Simulation summary

orthorhombic Hf4Ti4BiAsSb2 (space group Amm2) | DFT-HSE06 (remark: doubtful: the cell and its end members may not have kept one structure) | mixing energy relative to Hf2Ti2BiSb and Hf2Ti2AsSb in the I4mm structure 26.92 meV per atom